Simulation summary

lead zirconium oxide (P4mm) was studied in MACE-MPA-0 (machine-learned potential), where its cell volume equals 75.97 Å³ and its number of formula units Z equals 1.
NaTa11B4Bi2 (Pmmn) was studied in r²SCAN, where its cell volume (Z = 2) equals 609.5 Å³.
zirconium(IV) molybdate (P-3m1) was studied in rev-vdW-DF2, where its cell volume equals 178.5 Å³ and its number of atoms in the cell equals 11.
Within r²SCAN, Re3B (Cmcm) is found to have a cell volume of 197.0 Å³, a number of atoms in the cell of 16 and a volume per atom of 12.31 Å³.
Within r²SCAN, WTi2O6 (C2) (remark: doubtful) is found to have a cell volume of 375.7 Å³ and a number of formula units Z of 2.
TiSnSi2O8 (P3m1) was studied in PBEsol, where its cell volume equals 257.9 Å³ and its number of formula units Z equals 1.
Within PBEsol, TaMoN2 (P-3m1) is found to have a cell volume (4 atoms) of 40.70 Å³.
HfSi3O8 (C2) was studied in PBE, where its cell volume equals 400.0 Å³ and its number of atoms in the cell equals 24.
Within r²SCANh, In2PbBr2I2 (C2/m) is found to have a cell volume (14 atoms) of 548.5 Å³.
Mg2Pt9In (P4/mmm) was studied in r²SCAN, where its cell volume equals 186.0 Å³ and its number of atoms in the cell equals 12.
Within MACE-MPA-0 (machine-learned potential), dilithium peroxide (P4_2/mmc) is found to have a cell volume of 45.03 Å³ and a number of atoms in the cell of 4.
Cs2Li2SSe (P4mm) was studied in r²SCAN, where its cell volume equals 165.4 Å³ and its number of atoms in the cell equals 6.
Within r²SCAN, AgMnZrS4 (Imma) is found to have a cell volume of 589.4 Å³, a number of formula units Z of 4 and a volume per atom of 21.05 Å³.
Y5Sc2S8 (Immm) was studied in r²SCAN, where its cell volume (Z = 2) equals 645.9 Å³.
Ba2DyCu2CoO7 (Pmmm) was studied in r²SCAN, where its cell volume equals 173.3 Å³ and its number of atoms in the cell equals 13.
Within r²SCAN+rVV10, Rb(H2Se)(SeH) (Cmc2_1) is found to have a cell volume (24 atoms) of 531.6 Å³.